Calculated properties

Task: estimate the r²SCAN result for CaMgF4 (C2/c, monoclinic) (at 300 K).
Answer: third-order anharmonic force in classically sampled thermal configurations as a percent of the harmonic force 19, percentage share of four-phonon interactions in the scattering of heat-conducting phonons 8 and tunnelling contribution as a percentage of thermal conductivity 16

Q: What does r²SCAN give for NbCuP2 (Pnma)?
A: The absorptive part of the interband relative permittivity at 3 eV is 16 and the absorptive part of the interband relative permittivity at 5 eV is 13.

Task: estimate the r²SCAN result for Ta2Co3Ga (P63/mmc).
Answer: electric field gradient (EFG) Vzz at tantalum nuclei -10.2 ×10²¹ V/m², asymmetry parameter of the electric field gradient at Ta 0.00, magnitude of the Ta quadrupole coupling constant 781 MHz, highest zero-field quadrupole resonance frequency of the Ta nuclei 167 MHz, electric field gradient (EFG) Vzz at cobalt nuclei -2.48 ×10²¹ V/m² and asymmetry parameter of the electric field gradient at Co 0.05

Task: estimate the r2SCAN+U result for Ag2CuCoO4 (P2/m, monoclinic).
Answer: energy above the ground-state hull 13 meV/atom and mass per unit volume 7.40 g cm⁻³

Task: estimate the r²SCAN result for TiNb14Cr (Cmmm, orthorhombic).
Answer: magnetic moment on the titanium atom -0.72 μB and magnetic moment on the chromium atom 2.73 μB

Task: estimate the r²SCAN result for Sc2Pd6Pt (Fmmm, orthorhombic).
Answer: unscreened free-electron (Drude) plasma energy 4.54 eV, lowest principal unscreened plasma frequency 4.15 eV, lowest plasmon energy 8.82 eV, absorptance averaged over the solar spectrum in the opaque limit 42 %, daylight transmission at 10 nm thickness 19 % and width of the hyperbolic frequency range 0.00 eV

Q: What does r²SCAN give for Sr2PdIn2Sn4 (I4/mmm)?
A: The width of the hyperbolic frequency range is 0.00 eV and the mean interband ε″ (800–2500 nm) is 37.

Task: estimate the r2SCAN+rVV10 result for Sc4GeTe3 (Cmmm, orthorhombic).
Answer: mean atomic volume 24.2 A^3/atom

Q: What does r²SCAN give for alpha-PbBiVO5?
A: The bulk modulus divided by modulus of rigidity is 1.32, the vl is 2.58 km/s, the transverse acoustic velocity is 1.58 km/s, the average sound speed v_avg is 1.75 km/s, the T_Debye is 206 K and the κL,min is 0.50 W m⁻¹ K⁻¹.

Task: estimate the r²SCAN result for Rh12GaB6 (Im-3, cubic).
Answer: Rh 4d PDOS at EF (states/eV/Rh atom) 0.94, Ga 4s PDOS at EF (states/eV/Ga atom) 0.086, Ga 4p PDOS at EF (states/eV/Ga atom) 0.089 and B 2p PDOS at EF (states/eV/B atom) 0.080

Task: estimate the r²SCAN result for Y3Ag4Sn4 (100) (Immm, orthorhombic) (outermost layer Y3Ag4Sn4, subsurface Y3Ag4Sn4).
Answer: surface energy γ 1.21 J/m^2

Task: estimate the r²SCAN result for AlB2-type NbB2 (P6/mmm) (at 600 K) (remark: metallic, and in good metals electrons carry most of the heat; by r2SCAN, their part is 74 W/(m K) at 300 K; the lattice part leaves out scattering by electrons, so may be too high).
Answer: lattice thermal conductivity (kL) 29 W m⁻¹ K⁻¹, isotope-pure lattice thermal conductivity (LTC) 31 W m⁻¹ K⁻¹, lattice thermal conductivity at a grain size of 100 nm 19 W m⁻¹ K⁻¹, thermal diffusivity of the lattice 7.3 mm²/s, isochoric heat capacity per unit volume 3.96 MJ/(m³ K) and heat-capacity-weighted mean anharmonic linewidth relative to frequency (%) 1.1

Task: estimate the r²SCAN result for LuSeF (Cmcm, orthorhombic).
Answer: mean atomic volume 20.5 A^3/atom

Q: What does r2SCAN shifted to the HSE06 gap give for AuAlS2 (P2/c, monoclinic)?
A: The calculated absorption onset relative to the band gap is 0.88 eV, the direct absorption onset at α = 10 μm⁻¹ is 2.92 eV, the coefficient of direct absorption for 589 nm light is 0.00 per μm and the photovoltaic efficiency limit of a 0.5 μm film from direct optical transitions is 9.6 %.

Q: What does r²SCAN give for ScNbO4 (C2/c, monoclinic)?
A: The highest LO frequency of the IR-active modes is 851 cm-1.

Task: estimate the r²SCAN result for Ca2Ge3O8 (C2/m, monoclinic) (at 300 K).
Answer: median free path of the heat carriers 43 nm, median group speed of heat-conducting phonon modes 4.0 km/s and median lifetime of the phonons responsible for heat conduction 8.8 ps

Task: estimate the r2SCAN+rVV10 result for Rb2CuCl4 (Cmce, orthorhombic) (at 300 K).
Answer: κL along a 0.64 W m⁻¹ K⁻¹, lattice thermal conductivity along the b axis 0.81 W m⁻¹ K⁻¹ and lattice thermal conductivity along the c axis 0.81 W m⁻¹ K⁻¹

Q: What does HSE give for RbAlAs2O7 (P-1, triclinic)?
A: The calculated E_gap is 5.44 eV.

Q: What does perturbation theory (r2SCAN) give for BaSrBiI (R3m, rhombohedral) (temperature: 900, bands: hse06, carriers: electrons, doping: 19)?
A: The ε∞ (AMSET input) is 6.4.

Q: What does r²SCAN give for Pd5B (P21/c, monoclinic)?
A: The ωp,mid/ωp,max (principal values) is 0.98, the solar absorptance αs (flat surface) is 35 %, the T_vis (daylight, 10 nm thick film) is 28 %, the −ε1/ε2 at 633 nm is 0.429, the reflectivity at 633 nm is 62 % and the polarization contrast in reflectance at 633 nm is 2 points.

Task: estimate the r2SCAN+rVV10 result for C15H17NO2S (P-1, triclinic).
Answer: calculated lowest direct bandgap 3.73 eV

Q: What does r2SCAN+rVV10 give for K2MnP2S6 (P21/c, monoclinic)?
A: The number of 3p electrons per potassium atom in filled states is 6.0, the centroid of the occupied K 3p PDOS (E_VBM = 0) is -13.43 eV, the number of 3d electrons per manganese atom in filled states is 5.3, the centroid of the occupied Mn 3d PDOS (E_VBM = 0) is -2.60 eV, the number of 3p electrons per phosphorus atom in filled states is 2.9 and the number of 3p electrons per sulfur atom in filled states is 4.7.

Q: What does r²SCAN give for In3Ga2AlSb6 (P3m1, trigonal)?
A: The lowest zone-center optical phonon frequency (negative if imaginary) is 25.47 cm-1, the average lattice thermal conductivity at 300 K is 10.51 W m⁻¹ K⁻¹, the κL (⊥ c, 300 K) is 12.18 W m⁻¹ K⁻¹ and the average κL at 300 K (isotopically pure) is 10.62 W m⁻¹ K⁻¹.

Task: estimate the r2SCAN+rVV10 with HSE06 band edges result for MgO(100) (Fm-3m) covered by ZrO2(001) (P42/nmc).
Answer: valence-band edge of ZrO2 above that of MgO -1.14 eV and conduction-band edge of ZrO2 above that of MgO -2.14 eV